Calculated properties

According to r²SCAN+rVV10, Al3 C3 Lu1 (P6<sub>3</sub>/mmc) has an average volume per atom of 12.0 Å3/atom.